Calculated properties

Calculations on the 237Np Mössbauer effect in Tl5Np2Cl12 (#1) with r²SCAN yield a mean isomer shift against NpAl2 of 13 mm/s.